At the optPBE-vdW level, a (001) film of Au2Al (about 11 Å thick, with Ag for the outermost Au) shows a theoretical Eg of 0.00 eV.

At the PBEsol level, NaAg₃SiSe₄ in P4̄3m, no. 215 (remark: doubtful) shows an orientationally averaged electronic relative permittivity εr,∞ of 5.746 and a n_avg (long-wavelength limit, mean over directions) of 2.397.

At the r2SCAN level, La4RuAl in C2/c shows an atomic volume of 30.3 Å³ per atom.

According to r2SCAN, B11 TiAg in P4/nmm has a dNN(Ti–Ti) of 2.79 angstrom and a dNN(Ag–Ag) of 2.90 angstrom.

At the r2SCAN+rVV10 level, P4/mmm TiAl(101) on P63/mmc MoTe2(0001) (remark: this method failed a lab check: work of separation) shows a work of separation of 0.932 J/m2.

At the r2SCAN level, Nb₂ZnC in P6₃/mmc, no. 194 shows a 4d orbital population per Nb atom (occupied states) of 4.2, a niobium 4d band centre (filled states only, Fermi level at zero) of -2.83 eV, a 3d orbital population per Zn atom (occupied states) of 9.9, a zinc 3d band centre (filled states only, Fermi level at zero) of -6.83 eV, a 2p orbital population per C atom (occupied states) of 3.2 and a carbon 2p band centre (filled states only, Fermi level at zero) of -4.53 eV.

According to HSE06, Co3F8·2H2O in P-1 has a theoretical minimum vertical gap between the valence and conduction bands of 1.91 eV.

At the r2SCAN+rVV10 level, InTe (indium monotelluride) in P6̄m2, no. 187 (temperature: 600 K) shows a cubic anharmonic force as a percentage of the harmonic force at classical thermal displacements of 28, a 100 × τ_4ph⁻¹/τ_total⁻¹ for heat-carrying modes of 28 and a coherence contribution to lattice thermal conductivity in percent of 2.

According to r2SCAN, the (110) surface of Rb2Co3S4 in Ibam (ending in half a plane of Co over 2 S and Rb, from the bulk band edges) has a surface ionisation energy of 4.49 eV.

At the r2SCAN level, the (001) surface of ZrIn3 in I4/mmm (ending in In over Zr) shows an E_vac − EF of 3.86 eV.

At the PBEsol level, Ag₂AlGaS₄ in I4̄, no. 82 shows an electron band mass of 0.18 m_e.

At the r2SCAN level, BaAu₄Al in C2/m, no. 12 shows a reflectivity for light of wavelength 450 nm of 54 %, a reflectivity for light of wavelength 550 nm of 57 %, a reflectivity for light of wavelength 633 nm of 59 % and a reflectivity for light of wavelength 650 nm of 60 %.

According to PET-OMat-S (machine-learned potential), Zr8Zn2GaPd in P422 has a ΔHf of -0.31 eV per atom.

At the r2SCAN level, BiPoONF2 in Pmm2 shows a magnetization M of 0.00 μB per atom.

At the HSE06 level, BaCa in P-3m1 shows a mean density of states in a window of roughly ±0.2 eV centred on EF of 1.176 states/eV per atom.

According to r2SCAN, Ba₂Sr₃Ca₄ in C2/m, no. 12 has an a-axis lattice constant of 18.08 angstrom, a b-axis lattice constant of 5.880 angstrom and a c-axis lattice parameter of 9.345 angstrom.